Computed values

1. Cu3Ni2Co [No. 8]: GGA-PBEsol unit cell volume (Z = 2) 131.2 Å³, volume per atom 10.93 Å³
2. Sc4Pt3GeO14 [No. 166]: r²SCAN unit-cell volume (hexagonal axes) 706.2 Å³, number of atoms in the cell 66, volume per atom 10.70 Å³
3. MgKAs [No. 129]: HSE cell volume V (Z = 2) 161.3 Å³
4. AuSH [P-1]: SCAN+rVV10 volume of the unit cell 114.0 Å³, number of atoms in the cell 6
5. Hf3ScBi2As2 [P3m1]: PET-OMAD-S (machine-learned potential) cell volume 176.3 Å³, number of atoms in the cell 8
6. ordered Ta0.5Nb0.5MoSe4 [No. 25]: optB88-vdW unit-cell volume (12 atoms) 268.3 Å³
7. AlAg2Sc3 [No. 123]: r²SCAN unit cell volume (Z = 1) 118.5 Å³
8. InPd2Sb [No. 123]: GGA-PBEsol volume of the conventional unit cell 72.17 Å³, number of formula units Z 1, volume per atom 18.04 Å³
9. ferroelectric LiTaO3 [R3c]: GGA-PBEsol conventional cell volume (hexagonal axes) 315.8 Å³, number of atoms in the cell 30
10. VCaSrO4 [No. 5]: r²SCAN+U unit cell volume (Z = 4) 353.4 Å³, volume per atom 12.62 Å³
11. ZrTiVSe6 [Cm]: rVV10 volume of the unit cell (18 atoms) 428.4 Å³, volume per atom 23.80 Å³
12. Al4SbAs3 [No. 215]: r²SCAN volume of the conventional unit cell 195.5 Å³, number of formula units Z 1